## TmYBi2 (#164), (10-10) facet
r²SCAN results
hydrogen adsorption energy calculated with the r²SCAN functional: -0.38 eV
ΔE_ads(CO) at the r²SCAN level: -0.93 eV
r2SCAN adsorption energy of H relative to that of CO: 0.55 eV